Calculated properties

Calculations on Co1 Nb1 Sn1 (space group P-62m, no. 189) with PET-OMat-S (machine-learned potential) yield a shear modulus (Hill average) of 41.17 GPa, a Young's modulus (Hill average) of 113.8 GPa, an elastic constant C11 of 203.6 GPa, an elastic constant C12 of 160.8 GPa, an elastic constant C13 of 132.8 GPa and an elastic constant C33 of 190.2 GPa. With DFT (r2SCAN), we obtain for the (100) facet of Ba2 F2 Fe2 O1 Se2 (space group I4/mmm, no. 139) (6.2 Å slab) a density of states within about 0.2 eV of the Fermi level of 0.222 states/eV per atom, a spin polarisation near the Fermi level of -49.57 % and a largest spin moment on one atom of 3.655 μB. With CAM-B3LYP, we obtain for n-decane (C₁₀H₂₂) (at 0.5 GPa) a calculated smallest direct gap of 11.48 eV. With DFT (r2SCAN), we obtain for Al1 Ca1 Ge1 (space group P-6m2, no. 187) a daylight through a 10 nm film of 42 %, a width of hyperbolic range of 0.12 eV and a mean interband ε2 from 800 to 2500 nm of 8.4. Calculations on Na5 Nb1 O5 (space group C2/c, no. 15) with DFT (r2SCAN) yield an elastic constant (C46) of 8.0 GPa. Calculations on a Zn-for-Cu substitution in Cu3 K1 Te2 (space group C2/m, no. 12) (most favourable growth environment for this defect, position 4i, (x, y, z) = (0.09, 0, 0.41)) with r2SCAN with HSE06 band edges yield a formation energy with Fermi level in mid gap of 1.17 eV. Calculations on Zn₀.₇₅Cd₀.₂₅S₀.₀₆₂₅Se₀.₃₁₂₅Te₀.₆₂₅/ZnTe, pseudomorphic on ZnTe(001) with HSE06+SOC yield an electron barrier from the first layer into the second of 0.606 eV, a hole barrier from the first layer into the second of -0.202 eV, a calculated first layer's gap of 1.585 eV and a calculated second layer's gap of 1.989 eV. Calculations on Au6 Hf1 Y2 (space group C2/m, no. 12) with DFT (r2SCAN) yield a states at Fermi level with spin-orbit coupling of 0.38 per eV per atom. With r2SCAN+rVV10, we obtain for C11H16ClNO2 (space group P-1) an electron mass (at 10° from b) of 20 m_e and an electron mass (at 14° from [1−11]) of 43 m_e. Calculations on Sn3Ge5 (space group Pmm2) with DFT (r2SCAN) yield a formation energy of 0.06 eV per atom. Calculations on In1 Pd1 Zr1 (space group P6₃/mmc, no. 194) with DFT (r2SCAN) yield an electrons per atom (filled shells, Zr 4d) of 3.0, a band centre from the Fermi level (filled shells, Zr 4d) of -2.07 eV, an electrons per atom (filled shells, Pd 4d) of 9.2, a band centre from the Fermi level (filled shells, Pd 4d) of -3.55 eV, an electrons per atom (filled shells, In 5s) of 1.1 and a band centre from the Fermi level (filled shells, In 5s) of -6.37 eV. With r2SCAN with HSE06 band edges, we obtain for the Se self-interstitial in Ag1 Al2 Cu1 Se4 (space group I-42m, no. 121) (at the allowed chemical potentials that minimize its formation energy) a formation energy with Fermi level at valence band top (charge +1) of 1.31 eV, a formation energy with Fermi level at valence band top (charge 0) of 1.80 eV, a formation energy with Fermi level at valence band top (charge -1) of 3.41 eV and a formation energy with Fermi level at valence band top (charge -2) of 5.14 eV.